Task: estimate the DFT (PBEsol) result for Ga4As3Bi (space group Pmm2).
Answer: conventional cell volume (8 atoms) 197.6 Å³

Q: What does rev-vdW-DF2 give for LaN₂ (space group C2/c, monoclinic)?
A: The conventional cell volume is 173.5 Å³ and the number of atoms in the cell is 12.

Task: estimate the PBE+U result for K₂CaFeF₇ (space group Imma, orthorhombic).
Answer: conventional cell volume 740.1 Å³, number of atoms in the cell 44 and volume per atom 16.82 Å³

Q: What does r2SCAN meta-GGA give for Sr₂InGa₂ (space group C2/m, monoclinic)?
A: The conventional cell volume is 566.4 Å³ and the number of formula units Z is 4.

Q: What does r2SCAN meta-GGA give for V6IrRh3 (space group Amm2)?
A: The conventional cell volume (Z = 2) is 271.4 Å³.

Q: What does r2SCAN meta-GGA give for Cd₃SbBr₃ (space group Pm3̄m, cubic)?
A: The conventional cell volume (7 atoms) is 199.5 Å³ and the volume per atom is 28.50 Å³.

Task: estimate the rigid-ion Morse (force field) result for Si₃GeO₈ (space group Pmmm, orthorhombic).
Answer: conventional cell volume (12 atoms) 103.4 Å³

Task: estimate the r2SCAN+rVV10 result for AgHgI (space group Pm, monoclinic).
Answer: conventional cell volume 179.0 Å³ and number of atoms in the cell 6

Task: estimate the r2SCAN meta-GGA result for ZrRhAs (space group Pnma, orthorhombic).
Answer: conventional cell volume 198.1 Å³ and number of atoms in the cell 12

Q: What does r2SCAN meta-GGA give for wurtzite CdSe (space group P63mc)?
A: The conventional cell volume is 115.5 Å³, the number of formula units Z is 2 and the volume per atom is 28.86 Å³.

Q: What does HSE06 hybrid DFT give for Zn₂(NH₂)Br₃ (space group C2, monoclinic)?
A: The conventional cell volume is 360.2 Å³, the number of formula units Z is 2 and the volume per atom is 22.51 Å³.

Task: estimate the DFT (PBE) result for Sm₂O₂Te (space group I4/mmm, tetragonal).
Answer: conventional cell volume 207.3 Å³ and number of formula units Z 2

Task: estimate the r2SCAN+rVV10 result for InSnSb (space group P3m1, trigonal).
Answer: conventional cell volume (3 atoms) 86.31 Å³ and volume per atom 28.77 Å³

Q: What does r2SCAN+rVV10 give for In₅GaO₈ (space group F4̄3m, cubic)?
A: The conventional cell volume (56 atoms) is 752.6 Å³.

Q: What does SevenNet-l3i5 (machine-learned potential) give for GeSc2Te4 (space group I-4m2)?
A: The conventional cell volume is 411.6 Å³, the number of atoms in the cell is 14 and the volume per atom is 29.40 Å³.

Q: What does DFT (PBEsol) give for LaAlGe₂ (space group Cmcm, orthorhombic)?
A: The conventional cell volume is 350.9 Å³ and the number of formula units Z is 4.